Calculated properties

[DFT-r2SCAN] Mg5Pt4Ge [P4/mmm]: spectral width of the indefinite-permittivity range = 0.00 eV, average interband dielectric loss factor ε″ over the 800–2500 nm band = 36
[DFT-r2SCAN] CaPd₂Sn [P6₃/mmc]: spectral width of the indefinite-permittivity range = 0.00 eV, average interband dielectric loss factor ε″ over the 800–2500 nm band = 9.1
[DFT-r2SCAN] Mg₅Rh₆Zn [Immm]: spectral width of the indefinite-permittivity range = 0.00 eV, average interband dielectric loss factor ε″ over the 800–2500 nm band = 18
[DFT-r2SCAN] Ba2Au3InGa4 [P-4m2]: spectral width of the indefinite-permittivity range = 0.00 eV, average interband dielectric loss factor ε″ over the 800–2500 nm band = 30
[DFT-r2SCAN] Y2IrSn [P21/m]: spectral width of the indefinite-permittivity range = 0.00 eV, average interband dielectric loss factor ε″ over the 800–2500 nm band = 36
[DFT-r2SCAN] Sr₂Au₄In₃Ga [P4̄m2]: spectral width of the indefinite-permittivity range = 0.00 eV, average interband dielectric loss factor ε″ over the 800–2500 nm band = 41
[DFT-r2SCAN] Hf₅Ga [Cmmm]: spectral width of the indefinite-permittivity range = 0.00 eV, average interband dielectric loss factor ε″ over the 800–2500 nm band = 47
[DFT-r2SCAN] YbRhSn [P6̄2m]: spectral width of the indefinite-permittivity range = 0.00 eV, average interband dielectric loss factor ε″ over the 800–2500 nm band = 49
[DFT-r2SCAN] CaMgZn₁₇ [R3m]: spectral width of the indefinite-permittivity range = 0.00 eV, average interband dielectric loss factor ε″ over the 800–2500 nm band = 73
[DFT-r2SCAN] ScCu4Si2 [R-3m]: spectral width of the indefinite-permittivity range = 0.00 eV, average interband dielectric loss factor ε″ over the 800–2500 nm band = 33
[DFT-r2SCAN] Sr₄Cu₃Al [Pmm2]: spectral width of the indefinite-permittivity range = 0.00 eV, average interband dielectric loss factor ε″ over the 800–2500 nm band = 27
[DFT-r2SCAN] Mg4Au2Ga [R-3m]: spectral width of the indefinite-permittivity range = 0.00 eV, average interband dielectric loss factor ε″ over the 800–2500 nm band = 53